| crystal | symmetry | case | functional | outward displacement of the outermost Bi atoms relative to the slab centre [Å] |
|---|---|---|---|---|
| ordered In₀.₅Ga₀.₅Bi | I-42d | (101) slab, top layer half a layer of Bi, then In | r2SCAN+rVV10 | -0.28 |